Calculated properties

| crystal | space group | functional | remark | result |
|---|---|---|---|---|
| GeTaSe4 | P-6m2 | r2SCAN+rVV10 | the magnetic order is undecided | magnetic moment 0.00 μB per atom |
| CaY3Sb4 | P2/c | r2SCAN+rVV10 | - | states at Fermi level with spin-orbit coupling 0.34 per eV per atom |